DFT results

- Na2SrGeCl6 in No. 146, in the unit cell of Ag2SrGeCl6: DFT (r2SCAN) lowest zone-center optical phonon frequency (negative if imaginary) 71.59 1/cm, average high-frequency dielectric constant 3.036, direction-averaged n(0) 1.742, birefringence (ne − no) -0.003
- PtNiGeSi in Pmm2, at 2.5 GPa: DFT (r2SCAN) lowest zone-center optical phonon frequency (negative if imaginary) 126.9 1/cm
- CaMgZn2Al in I-4m2: DFT-PBEsol lowest zone-center optical phonon frequency (negative if imaginary) 104.0 1/cm
- Mg6HfO8 in No. 225: r²SCAN+D3(BJ) lowest zone-center optical phonon frequency (negative if imaginary) 155.6 1/cm, average high-frequency dielectric constant 3.152, direction-averaged n(0) 1.775, birefringence (ne − no) 0.000
- Ir2RhAl3 in Cmmm: optB88-vdW lowest zone-center optical phonon frequency (negative if imaginary) 96.88 1/cm
- BeZn3Te4 in No. 215, (111) in-plane biaxial strain of +1.5%: DFT (r2SCAN) lowest zone-center optical phonon frequency (negative if imaginary) 60.57 1/cm, average high-frequency dielectric constant 7.604, direction-averaged n(0) 2.757, birefringence (ne − no) -0.029
- Ga3B2As4Sb in R3m: PET-OMat-S+D3(BJ) (machine-learned potential) lowest zone-center optical phonon frequency (negative if imaginary) 43.42 1/cm, average lattice thermal conductivity at 300 K 21.56 W m⁻¹ K⁻¹, in-plane (⊥ c) lattice thermal conductivity at 300 K 24.65 W m⁻¹ K⁻¹, c-axis lattice thermal conductivity at 300 K 15.39 W m⁻¹ K⁻¹, directionally averaged lattice thermal conductivity at 300 K without isotope scattering 22.11 W m⁻¹ K⁻¹
- InB5P4As2 in P3m1: DFT (r2SCAN) lowest zone-center optical phonon frequency (negative if imaginary) 33.51 1/cm
- CsRb2ScP2O8 in No. 164: DFT-PBEsol lowest zone-center optical phonon frequency (negative if imaginary) 38.69 1/cm, average high-frequency dielectric constant 3.115, direction-averaged n(0) 1.765, birefringence (ne − no) -0.056
- VNi2Sn in No. 225, in the unit cell of NbNi2Sn: hybrid DFT (HSE06) lowest zone-center optical phonon frequency (negative if imaginary) -107.4 1/cm
- SiGeO4 in Cmmm: SevenNet-0+D3(BJ) (machine-learned potential) lowest zone-center optical phonon frequency (negative if imaginary) 195.9 1/cm
- AuSeCl in No. 2: optPBE-vdW lowest zone-center optical phonon frequency (negative if imaginary) 45.87 1/cm
- Fe2MnPd in No. 65: hybrid DFT (HSE06) (remark: not the ground state; doubtful) lowest zone-center optical phonon frequency (negative if imaginary) 76.02 1/cm
- SrTe3 in No. 113: PET-OMat-S (machine-learned potential) lowest zone-center optical phonon frequency (negative if imaginary) 31.07 1/cm
- Sr2YAuO6 in No. 225: DFT-PBEsol lowest zone-center optical phonon frequency (negative if imaginary) -162.9 1/cm, average high-frequency dielectric constant 5.310, direction-averaged n(0) 2.304, birefringence (ne − no) 0.000
- Ca2PbI6 in No. 162: PET-OMat-S+D3(BJ) (machine-learned potential) lowest zone-center optical phonon frequency (negative if imaginary) 20.12 1/cm
- ordered MnSi0.5Ge0.5 in No. 4: PET-OMat-S (machine-learned potential) lowest zone-center optical phonon frequency (negative if imaginary) 137.5 1/cm
- ordered Hg0.5Cd0.5S0.75Se0.25 in No. 156: DFT-PBEsol lowest zone-center optical phonon frequency (negative if imaginary) 22.47 1/cm, average lattice thermal conductivity at 300 K 2.105 W m⁻¹ K⁻¹, in-plane (⊥ c) lattice thermal conductivity at 300 K 2.287 W m⁻¹ K⁻¹, c-axis lattice thermal conductivity at 300 K 1.741 W m⁻¹ K⁻¹, directionally averaged lattice thermal conductivity at 300 K without isotope scattering 2.127 W m⁻¹ K⁻¹
- PbCd3TeSSe2 in No. 8: DFT (r2SCAN) lowest zone-center optical phonon frequency (negative if imaginary) 41.45 1/cm, average high-frequency dielectric constant 7.185, direction-averaged n(0) 2.680
- Ba2TlSbO6 in No. 87, 4 GPa: hybrid DFT (HSE06) lowest zone-center optical phonon frequency (negative if imaginary) 41.50 1/cm
- MgHg2Zn3Te6 in P3m1, -1.2% uniaxial strain along [0001]: DFT-PBEsol lowest zone-center optical phonon frequency (negative if imaginary) 16.14 1/cm
- TaNi5 in No. 216: SevenNet-l3i5 (machine-learned potential) lowest zone-center optical phonon frequency (negative if imaginary) -65.60 1/cm
- BVO4 in No. 141: PET-MAD-S 1.6 (machine-learned potential) lowest zone-center optical phonon frequency (negative if imaginary) 172.0 1/cm, average lattice thermal conductivity at 300 K 36.74 W m⁻¹ K⁻¹, in-plane (⊥ c) lattice thermal conductivity at 300 K 31.98 W m⁻¹ K⁻¹, c-axis lattice thermal conductivity at 300 K 46.26 W m⁻¹ K⁻¹, directionally averaged lattice thermal conductivity at 300 K without isotope scattering 36.98 W m⁻¹ K⁻¹
- CaNi2Si2N in No. 139: DFT-PBEsol lowest zone-center optical phonon frequency (negative if imaginary) 139.7 1/cm